{"compound": "Ca2PdAg", "space_group": "P4/mmm", "method": "r²SCAN", "electrons per atom (filled shells, Pd 4d)": 9.7, "band centre from the Fermi level (filled shells, Pd 4d) [eV]": -2.84, "electrons per atom (filled shells, Ag 4d)": 9.9, "band centre from the Fermi level (filled shells, Ag 4d) [eV]": -5.12}
{"compound": "monoclinic SnN2Se2", "space_group": "C2/m", "method": "r²SCAN+rVV10", "electrons per atom (filled shells, Se 4p)": 4.4, "band centre from the valence band top (filled shells, Se 4p) [eV]": -1.80}
{"compound": "orthorhombic La3SbN", "space_group": "Cmmm", "method": "r²SCAN+rVV10", "electrons per atom (filled shells, La 5d)": 2.0, "band centre from the Fermi level (filled shells, La 5d) [eV]": -2.17, "electrons per atom (filled shells, La 4f)": 0.2, "band centre from the Fermi level (filled shells, La 4f) [eV]": -2.07, "electrons per atom (filled shells, Sb 5s)": 1.5, "band centre from the Fermi level (filled shells, Sb 5s) [eV]": -9.49}
{"compound": "Ag2PdF8", "space_group": "P21/c", "method": "r²SCAN", "electrons per atom (filled shells, Ag 4d)": 9.3, "band centre from the valence band top (filled shells, Ag 4d) [eV]": -2.19, "electrons per atom (filled shells, Pd 4d)": 7.6, "band centre from the valence band top (filled shells, Pd 4d) [eV]": -3.88, "electrons per atom (filled shells, F 2p)": 5.5, "band centre from the valence band top (filled shells, F 2p) [eV]": -3.20}
{"compound": "monoclinic Pd8Ge2P", "space_group": "C2/m", "method": "r²SCAN", "electrons per atom (filled shells, P 3p)": 3.5, "band centre from the Fermi level (filled shells, P 3p) [eV]": -5.33}
{"compound": "orthorhombic TlPuTeO6", "space_group": "Ima2", "method": "r²SCAN+U", "electrons per atom (filled shells, Pu 5f)": 4.6, "band centre from the valence band top (filled shells, Pu 5f) [eV]": -1.75, "electrons per atom (filled shells, Te 5s)": 0.7, "band centre from the valence band top (filled shells, Te 5s) [eV]": -9.67, "electrons per atom (filled shells, Te 5p)": 1.2, "band centre from the valence band top (filled shells, Te 5p) [eV]": -5.58}
{"compound": "AcPtAl4Si2", "space_group": "P4/mmm", "method": "r²SCAN", "electrons per atom (filled shells, Ac 6d)": 2.4, "band centre from the Fermi level (filled shells, Ac 6d) [eV]": -3.96, "electrons per atom (filled shells, Ac 5f)": 0.6, "band centre from the Fermi level (filled shells, Ac 5f) [eV]": -3.32, "electrons per atom (filled shells, Pt 5d)": 9.0, "band centre from the Fermi level (filled shells, Pt 5d) [eV]": -5.10}
{"compound": "Ti8Si2C3N3", "space_group": "P-3m1", "method": "r²SCAN", "electrons per atom (filled shells, Ti 3d)": 2.7, "band centre from the Fermi level (filled shells, Ti 3d) [eV]": -3.29, "electrons per atom (filled shells, Si 3p)": 2.9, "band centre from the Fermi level (filled shells, Si 3p) [eV]": -3.57, "electrons per atom (filled shells, C 2p)": 3.3, "band centre from the Fermi level (filled shells, C 2p) [eV]": -3.44}
{"compound": "monoclinic LaZrSe3", "space_group": "C2/m", "method": "r²SCAN+rVV10", "electrons per atom (filled shells, La 5d)": 1.9, "electrons per atom (filled shells, La 4f)": 0.2, "band centre from the Fermi level (filled shells, La 4f) [eV]": -2.61, "electrons per atom (filled shells, Zr 4d)": 2.8, "electrons per atom (filled shells, Se 4p)": 4.5, "band centre from the Fermi level (filled shells, Se 4p) [eV]": -3.59}
{"compound": "orthorhombic MgRuB", "space_group": "Fddd", "method": "r²SCAN", "electrons per atom (filled shells, Ru 4d)": 7.5, "band centre from the Fermi level (filled shells, Ru 4d) [eV]": -2.94, "electrons per atom (filled shells, B 2p)": 2.7, "band centre from the Fermi level (filled shells, B 2p) [eV]": -3.94}
{"compound": "tetragonal CaHf4Ir5", "space_group": "P4/mmm", "method": "r²SCAN", "electrons per atom (filled shells, Hf 5d)": 2.9, "band centre from the Fermi level (filled shells, Hf 5d) [eV]": -3.79, "electrons per atom (filled shells, Ir 5d)": 8.0, "band centre from the Fermi level (filled shells, Ir 5d) [eV]": -3.35}
{"compound": "monoclinic Ba3CaLa2Cu6O13", "space_group": "Cm", "method": "r²SCAN+U", "electrons per atom (filled shells, Cu 3d)": 9.2, "band centre from the valence band top (filled shells, Cu 3d) [eV]": -3.72, "electrons per atom (filled shells, O 2p)": 5.1, "band centre from the valence band top (filled shells, O 2p) [eV]": -2.29}